DFT results

Q: What does optPBE-vdW give for AgCuBi2S2Te2 (C2)?
A: The unit cell volume (Z = 2) is 497.0 Å³.

Task: estimate the r2SCAN+rVV10 result for Na3HoEr2Te6 (C2/m).
Answer: unit cell volume (24 atoms) 733.2 Å³

Q: What does LDA give for Zn4Te3Se (Pm-3m)?
A: The unit cell volume is 167.3 Å³ and the number of formula units Z is 1.

Q: What does r2SCAN give for CrCo2Pd6 (Fmmm)?
A: The unit cell volume (Z = 4) is 508.0 Å³ and the volume per atom is 14.11 Å³.